According to PBEsol+SOC, Sc4Co3Ga (P4/mmm) (remark: other calculations of this phase find no net moment) has a magnetic moment per formula unit of 0.73 μB.
At the r2SCAN+rVV10 level, Cd2Zn2TeSe3 (C2) shows a magnetic moment of 0.00 μB per formula unit.
At the DFT-r2SCAN level, Ba4Bi2InGaO12 (R-3, No. 148) shows a net magnetic moment per formula unit of 0.00 μB.
At the DFT-r2SCAN level, ScFe4Ge2 (P4_2/mnm, No. 136) shows a net moment of 0.00 μB/formula unit.
At the RPBE level, cubic MnZrF6 (Fm-3m) (remark: other calculations of this phase find no net moment) shows a magnetic moment of 5.00 μB per formula unit.
At the DFT-PBEsol level, PuTe2 (P4/nmm, No. 129) shows a total magnetic moment per formula unit of 5.12 μB.
According to DFT-r2SCAN, PtZn4 (I4/m, No. 87) has a magnetic moment of 0.00 μB per formula unit.
At the DFT-r2SCAN level, FeCo5Ni2 (I4/mmm, No. 139) shows a total spin moment of 13.40 μB per formula unit.
At the r2SCAN+rVV10 level, Fr2PdBr4 (P4/mmm, No. 123) shows a net moment of 0.00 μB per formula unit.
According to DFT-r2SCAN, CuMnGaS4 (P4_122, No. 91) has a total spin moment per formula unit of 0.00 μB.
According to DFT-r2SCAN, YRu3B2 (P6/mmm, No. 191) has a magnetic moment of 0.00 μB per formula unit.
According to DFT-r2SCAN, Y16InRu15O48 (P-1, No. 2) has a net moment per formula unit of 1.00 μB.
At the HSEsol level, C15 ZrV2 (Fd-3m, No. 227) shows a total spin moment of 0.40 μB/formula unit.
At the DFT-r2SCAN level, Ti3Ag3O (P4/mmm, No. 123) shows a net magnetic moment of 0.00 μB/formula unit.
At the r2SCAN+rVV10 level, MgHgSe2 (I-42d, No. 122) shows a total magnetic moment of 0.00 μB/formula unit.
At the r2SCAN+rVV10 level, Tl2Nb3Cl9 (C2/m, No. 12) shows a net magnetic moment per formula unit of 0.00 μB.
At the DFT-PBEsol level, Co4Cu3 (I4/mmm) (remark: another spin order may be lower) shows a total spin moment per formula unit of 6.12 μB.
At the DFT-PBE level, MoF3 (Pm-3m, No. 221) shows a total magnetic moment per formula unit of 0.00 μB.
According to DFT-r2SCAN, Sr7SnN6 (Pbcn, No. 60) has a magnetic moment of 0.00 μB/formula unit.
At the r2SCAN+rVV10 level, ZrSn2Se4 (R-3m, No. 166) shows a magnetic moment of 0.00 μB/formula unit.
According to r2SCAN+D4, (NO2)BrF6 (C2/m, No. 12) has a total spin moment of 0.00 μB/formula unit.
At the r2SCAN+rVV10 level, KBa3Ga5Se10Cl2 (P1, No. 1) shows a net moment of 0.00 μB/formula unit.
At the DFT-r2SCAN level, NaBa4B3N6 (Im-3m, No. 229) shows a total magnetic moment per formula unit of 0.00 μB.
According to DFT-r2SCAN, TiCo2Ni (P4/mmm, No. 123) (remark: doubtful) has a magnetic moment per formula unit of 1.80 μB.